When VBr3 (C2/c) is calculated with r²SCAN+U+rVV10 shifted to the HSE06 gap, the calculated absorption onset relative to the band gap is 0.07 eV, the photon energy at which the direct absorption coefficient reaches 10 μm⁻¹ is 3.13 eV, the absorption coefficient at 589 nm from direct transitions is 0.00 per μm and the limiting efficiency of a 0.5-micrometre-thick solar cell based on the direct absorption spectrum is 9.5 %.
We ran PBEsol+DMFT on RbMnS2 (I-4m2) (on the lattice of RbMnSe2) and found that its largest local d moment surviving at long times in the paramagnet is 3.620 Bohr magnetons and its max. d-shell μ_inst is 3.817 Bohr magnetons.
When TaOs2 (I41/amd) (compare: mixture) is calculated with RPBE, the Eg (RPBE) is 0.00 eV.
When Al2SiS2 (R3m) is calculated with r²SCAN+D4, the mass density is 2.24 g/cm3.
When TlAgPu2Cl8 (P2/m) is calculated with r²SCAN+rVV10, the volume per atom is 29.6 A^3/atom.
We ran r2SCAN on the (110) facet of Ba2SrTi3O9 (Cmm2) (terminated by half a layer of SrO, with TiO2 beneath) and found that its surface energy is 1.17 J/m².
We ran r²SCAN+rVV10 on SrGe2F6 (C2/m) and found that its splitting of the top two valence bands is 0.87 eV.
We ran r²SCAN+D3(BJ) on HfS2 (P-6m2) and found that its mass density is 5.912 g/cm3, its average nearest-neighbor distance ⟨dNN⟩ is 2.553 Å, its a-axis length is 3.513 Å and its mean bond length between the Hf site and its 6 nearest neighbours is 2.554 Å. Measurements on HfS2 (hexagonal, P-3m1) find a density of 6.03 g/cm³ (theoretical density).